Computed values

At the DFT-r2SCAN level, tetragonal Sc$_{4}$ZnIn$_{3}$ [P4/mmm, tetragonal] shows a magnetic moment of 0.00 μB/formula unit.
According to DFT-PBEsol, tetragonal NdSH [P4/nmm, tetragonal] (remark: another spin order may be lower) has a magnetic moment of 3.02 μB per formula unit.
According to DFT-r2SCAN, orthorhombic Pb$_{3}$GeO$_{8}$ [Immm, orthorhombic] has a net magnetic moment of 0.00 μB per formula unit.
According to r²SCAN+rVV10, L10 MnGa has a net magnetic moment of 0.00 μB per formula unit.
According to DFT-PBEsol, ErNiAl [P-62m] (remark: other calculations of this phase find no net moment) has a total spin moment per formula unit of 2.56 μB.
At the r²SCAN+D4 level, tetragonal LiAgSe [P4/nmm, tetragonal] shows a magnetic moment of 0.00 μB/formula unit.
According to DFT-r2SCAN, orthorhombic Nb$_{2}$Cr$_{2}$CN$_{2}$ [Imm2, orthorhombic] (remark: another spin order may be lower) has a net magnetisation per formula unit of 4.02 μB.
At the vdW-DF-cx level, CdHAsTeO6 [P21] shows a magnetic moment of 0.00 μB per formula unit.
At the rVV10 level, trigonal Mn$_{2}$AlPd$_{9}$ [P$\bar{3}$m1, trigonal] (remark: another spin order may be lower) shows a total magnetic moment of 8.47 μB per formula unit.
According to DFT-r2SCAN, orthorhombic Cd$_{2}$SnSiN$_{4}$ [Pmn2$_{1}$, orthorhombic] has a total spin moment of 0.00 μB per formula unit.
At the DFT-HSE06 level, rhombohedral BaSr$_{2}$(PO$_{4}$)$_{2}$ [R$\bar{3}$m, rhombohedral] shows a magnetic moment of 0.00 μB/formula unit.
According to r²SCAN+D4, monoclinic ThTe$_{2}$I$_{2}$ [C2/m, monoclinic] has a total magnetic moment of 0.00 μB/formula unit.
According to DFT-r2SCAN, tetragonal CaBeGe [P4/nmm, tetragonal] has a total spin moment of 0.00 μB per formula unit.
According to DFT-r2SCAN, Rh2CrGe [P4/mmm] has a total magnetic moment of 0.00 μB per formula unit.
According to r²SCAN+rVV10, tetragonal Be$_{2}$TeSe [I$\bar{4}$2d, tetragonal] has a magnetic moment of 0.00 μB per formula unit.
According to DFT-r2SCAN, tetragonal LaYGa$_{2}$O$_{6}$ [P4/mmm, tetragonal] has a magnetic moment of 0.00 μB/formula unit.